Simulation summary

With HSE06, we obtain for Pb3Sn2SeTe4 in I4mm (at 6 GPa) (remark: doubtful: the gap is so narrow that the bands may be crossed or inverted) a calculated band-gap energy of 0.07 eV.